RbAg$_2$TaS$_4$ (rubidium silver tantalum sulfide) (Ama2) by r2SCAN+rVV10 -> conduction-band effective mass along a 1.1 m₀, c-axis electron effective mass 1.6 m₀, m$_e$*[010] 4.2 m₀
Li$_2$Mn$_3$O$_7$ (lithium manganese oxide) (P$\bar{1}$) by r2SCAN+U -> electron effective mass at 16° from [110] 1.6 m₀, electron effective mass at 18° from [101] 1.8 m₀, electron effective mass at 17° from [1$\bar{1}$$\bar{1}$] 2.4 m₀
CaCuPuSe$_3$ (calcium copper plutonium selenide) (Cmcm) by r²SCAN -> c-axis electron effective mass 5.2 m₀, conduction-band effective mass along a 11 m₀, m$_e$*[010] 43 m₀
KCdCrF6 (P-31c) by r2SCAN+U -> m$_e$* (∥ ab) 1.6 m₀, c-axis electron effective mass 2.1 m₀